Simulation summary

amorphous 75.4Al<sub>2</sub>O<sub>3</sub>–24.6ZrO<sub>2</sub> (mol%) was studied in r2SCAN meta-GGA (remark: a learned potential made the glass), where its static dielectric constant equals 11.184.

orthorhombic Au4 Sn4 Zr3 (space group Immm, orthorhombic) was studied in HSE06 hybrid DFT, where its computed VBM–CBM gap equals 0.00 eV.